[r²SCAN] Cu3Zn3S5Se (space group #1): unit cell volume (Z = 1) = 226.7 Å³
[GGA-PBEsol] Al2In2PAs3 (space group #8): unit cell volume = 394.8 Å³, number of formula units Z = 2
[r²SCAN] AgPd14V (space group #123): unit cell volume = 239.2 Å³, number of formula units Z = 1, volume per atom = 14.95 Å³
[CHGNet 0.3.0 (machine-learned potential)] WRuN2 (space group #166): unit cell volume (hexagonal axes) = 127.4 Å³, number of atoms in the cell = 12, volume per atom = 10.61 Å³